Calculated properties

Formula, Space group, System, Method, Frequency below which heat is carried in 100 nm grains (50%) [cm-1], Frequency below which heat is carried in 100 nm grains (90%) [cm-1]
Ca2MnN3, C2/c, at 600 K, DFT-r2SCAN, 100, 428